Simulation summary

Formula; Symmetry; Method; Result
ordered Hg0.5Cd0.5Te; Cm; r²SCAN+rVV10; "volume of the conventional unit cell 554.6 Å³; number of atoms in the cell 16"
Cu2Fe4Ti5Ta; I4/mmm; EAM (force field); "volume of the conventional unit cell 340.7 Å³; number of formula units Z 2"